Computed values

Compound; Space group; Functional; Result
Mg2GaSbN4; Pmn21; r²SCAN shifted to the HSE06 gap; "refractive index at 589 nm (along a) 2.34; refractive index at 589 nm (along b) 2.27; refractive index at 589 nm (along c) 2.33"
RbCdRhF6; Imma; r²SCAN shifted to the HSE06 gap; "refractive index at 589 nm (along a) 1.65; refractive index at 589 nm (along b) 1.56; refractive index at 589 nm (along c) 1.56"
Na2LiNpS4; P2/m; r²SCAN shifted to the HSE06 gap; "refractive index at 589 nm (at 46° from c) 2.42; refractive index at 589 nm (at 28° from a) 3.17; refractive index at 589 nm (along b) 4.93"
C10H6Cl6CuN2; C2/c; r²SCAN+rVV10 shifted to the HSE06 gap; "refractive index at 589 nm (at 12° from a) 1.72; refractive index at 589 nm (along b) 1.83; refractive index at 589 nm (at 15° from c) 1.89"